DFT results

| Crystal | Space group | Functional | Remark | Maximum zone-center phonon frequency (no LO-TO splitting) [1/cm] |
|---|---|---|---|---|
| Ti3NbNi2 | Fmm2 | DFT-r2SCAN | without LO-TO splitting | 309 |